We ran r²SCAN on BiMg$_2$O$_2$(AsO$_4$) (No. 62) and found that its energy gain on self-trapping of an excess electron is 0.38 eV, its electron polaron level depth (E$_{CBM}$ − ε$_{pol}$) is 1.44 eV and its small electron polaron binding energy on a metal or metalloid site is 0.38 eV.

We ran r²SCAN on TlY3O6 (R-3) and found that its energy gain on self-trapping of an excess electron is 0.61 eV, its electron polaron level depth (E$_{CBM}$ − ε$_{pol}$) is 1.80 eV and its small electron polaron binding energy on a metal or metalloid site is 0.61 eV.